compound	case	theory	remark	antisite pair formation energy (nearby sites) [eV]
CuAl2-type Mn₂B	boron–manganese anti-site defect pair, charge: 0	r2SCAN	ends as another defect, in which an exchanged atom lies far from the site that it was given	3.34